First-principles data

WC-type niobium mononitride, Pᵢ / r2SCAN / binding energy of one added P atom -9.87 eV / volume that one added P atom takes up 16.5 Å³ / change of the cell's net moment with one P atom added 0.58 μB